* CoNi₃O₆ (R3, #146): r2SCAN+U magnetic moment 3.0 μB per formula unit
* CrVO5 (Pnma): r2SCAN+rVV10 total spin moment 1.00 μB/formula unit
* Co3GaAl2In (C2/m): OFR2 (remark: another spin order may be lower) net magnetic moment 1.03 μB per formula unit
* CrCuO₂ (C2/m, #12): RPBE net magnetic moment 0.00 μB per formula unit
* NiBa₂SeO₆ (Fm3̄m, #225): DFT (LDA) (remark: not the ground state) total magnetic moment 1.89 μB/formula unit
* Li₂B₃ON₃ (Pm, #6): DFT-r2SCAN magnetic moment per formula unit 0.00 μB
* ZnCdCsF₆ (Imma, #74): DFT-r2SCAN total magnetic moment 1.00 μB per formula unit
* Ta2MnCo5B2 (P4/mbm): DFT-r2SCAN magnetic moment 7.96 μB/formula unit
* Sc2Zr2O (Fd-3m): r2SCAN+rVV10 net magnetic moment 0.00 μB per formula unit
* Al2VO4 (Pmma): r2SCAN+U total magnetic moment per formula unit 0.00 μB
* Al₂PtNi (Fm3̄m, #225): r2SCAN+rVV10 magnetic moment 0.00 μB/formula unit
* Be8CoAl8Si7N24 (P1): DFT-r2SCAN total magnetic moment per formula unit 0.00 μB
* IrSrF₆ (C2/m, #12): DFT-r2SCAN net magnetic moment 1.00 μB per formula unit
* GdTeSe₂O (P4/nmm, #129): DFT-r2SCAN (remark: another spin order may be lower) total magnetic moment per formula unit 7.00 μB
* FeTaNbO6 (Cm): SCAN+rVV10 (remark: another spin order may be lower) magnetic moment 4.00 μB per formula unit
* UB₂O₆ (C2, #5): r2SCAN+rVV10 net moment 0.00 μB/formula unit
* EuBa₂Sb₂ (P3̄m1, #164): DFT-HSE06 (remark: another spin order may be lower) total spin moment per formula unit 7.0 μB
* LiFeAl2O6 (C2/m): r2SCAN+rVV10 (remark: not the ground state) total spin moment 3.0 μB/formula unit
* VLiNa₂H₆ (Fm3̄m, #225): LDA (VWN) (remark: another spin order may be lower) magnetic moment per formula unit 2.0 μB
* BaCo2Sb2 (Fmmm): DFT (LDA) (remark: another spin order may be lower) net moment 1.30 μB/formula unit
* T′-CuSm₂O₄: DFT-PBEsol (remark: other calculations of this phase find no net moment) total spin moment 9.81 μB/formula unit
* VNb₂Se₈S (P2₁/m, #11): r2SCAN+rVV10 net moment 0.00 μB/formula unit
* LaAuTl2 (Cmcm): r2SCAN+rVV10 total spin moment 0.00 μB per formula unit
* NaCuC₂N₂ (P6₃/mmc, #194): DFT-r2SCAN net magnetisation per formula unit 0.00 μ_B
* CuGaCl4 (P222): DFT-r2SCAN magnetic moment 0.00 μB per formula unit
* GaCuCa (Imm2, #44): DFT-r2SCAN magnetic moment 0.00 μB/formula unit
* Al₅Yb₃O₁₂ garnet: DFT-r2SCAN (remark: the magnetic order is undecided) total magnetic moment per formula unit 0.00 μB
* ReCuO₄ (Cmcm, #63): r2SCAN+rVV10 net magnetic moment 0.00 μB/formula unit
* Al₄Au₃TiY₂ (P4̄m2, #115): DFT-r2SCAN total magnetic moment 0.00 μB per formula unit
* PoTe₂ (Pnnm, #58): r2SCAN+rVV10 net moment 0.00 μB/formula unit
* Ho4GaSe3 (I4/mmm): r2SCAN+rVV10 (remark: 4f moments left out) magnetic moment per formula unit 0.00 μB
* RuNiLaGe₂ (P4/nmm, #129): DFT-r2SCAN total magnetic moment per formula unit 0.00 μB